First-principles data

With r2SCAN, we obtain for Lu2CdS4 thiospinel a cell volume V of 1358 Å³ and a number of formula units Z of 8.

Calculations on monoclinic Al2 Nb1 O8 Ta1 (space group Cm) with PBEsol yield a unit-cell volume of 282.6 Å³ and a number of atoms in the cell of 24.